First-principles data

* tetragonal SrCr$_2$C$_2$ in I4/mmm, #139: PET-OMat-S (machine-learned potential) cell volume V (10 atoms) 142.5 Å³
* tetragonal CuAl$_2$ in I4/mmm, #139: DFT-PBE cell volume V (6 atoms) 88.55 Å³
* monoclinic Cu$_4$GaFe$_3$S$_8$ in C2, #5: MACE-MPA-0 (machine-learned potential) (remark: not the ground state) cell volume V 587.2 Å³, number of formula units Z 2
* tetragonal NbNOF$_6$ in P4$_2$cm, #101: r2SCAN+rVV10 cell volume V (18 atoms) 260.6 Å³
* MgBeZn2O4 in I-42m: r2SCAN+rVV10 cell volume V 164.1 Å³, number of formula units Z 2, volume per atom 10.26 Å³
* orthorhombic TaW$_3$ in Imma, #74: DFT-r2SCAN cell volume V (16 atoms) 261.4 Å³
* rhombohedral Gd$_2$UO$_4$Se in R$\bar{3}$m, #166: DFT-r2SCAN cell volume V (hexagonal axes, 24 atoms) 392.4 Å³
* cubic Mg$_2$GeSe$_4$ in Fd$\bar{3}$m, #227: DFT-r2SCAN cell volume V (Z = 8) 1291 Å³
* monoclinic TaSiC$_2$ in Cm, #8: PET-OMat-S (machine-learned potential) cell volume V 189.7 Å³, number of atoms in the cell 16
* rhombohedral ordered KCl$_{0.5}$I$_{0.5}$ in R$\bar{3}$m, #166: DFT-PBE cell volume V (hexagonal axes) 468.0 Å³, number of atoms in the cell 12, volume per atom 39.00 Å³
* tetragonal ReAl$_2$ in I4/mmm, #139: DFT-r2SCAN cell volume V 86.22 Å³, number of formula units Z 2, volume per atom 14.37 Å³
* rhombohedral Fe$_6$Co in R$\bar{3}$, #148: DFT-r2SCAN cell volume V (hexagonal axes) 243.0 Å³, number of atoms in the cell 21
* Pd8Al in I4/mmm: GFN1-xTB (tight binding) cell volume V 277.9 Å³, number of formula units Z 2
* orthorhombic ordered Mg$_{0.5}$Zn$_{0.5}$O in Pmn2$_1$, #31: TPSS cell volume V 101.0 Å³, number of atoms in the cell 8, volume per atom 12.63 Å³
* triclinic EuAl$_2$H$_8$ in P$\bar{1}$, #2: DFT-r2SCAN cell volume V (Z = 1) 105.6 Å³
* Na4AuIBrCl in P2/m: DFT-PBEsol cell volume V 213.4 Å³, number of atoms in the cell 8
* La4In5S13 in Pbam: DFT-r2SCAN cell volume V (Z = 2) 1046 Å³, volume per atom 23.77 Å³
* cubic Ba$_4$Bi$_3$ in I$\bar{4}$3d, #220: r2SCAN+rVV10 cell volume V (Z = 4) 1189 Å³
* trigonal GaAlN$_2$ in P3m1, #156: SevenNet-l3i5 (machine-learned potential) cell volume V 134.0 Å³, number of formula units Z 3
* rhombohedral Ca$_{15}$Sn(CN$_2$)$_{16}$ in R$\bar{3}$m, #166: B3LYP cell volume V (hexagonal axes, Z = 3) 2884 Å³
* Cu2PtTe2I2 in P-3m1: r2SCAN+rVV10 cell volume V (Z = 1) 186.7 Å³, volume per atom 26.67 Å³
* tetragonal CuNiPtO$_4$ in P4$_1$22, #91: r2SCAN+U cell volume V (28 atoms) 300.4 Å³
* Cu4NiSi2S7 in C2: DFT-r2SCAN cell volume V (Z = 2) 485.3 Å³
* Lu2S2Te in Immm: rev-vdW-DF2 cell volume V (Z = 2) 276.3 Å³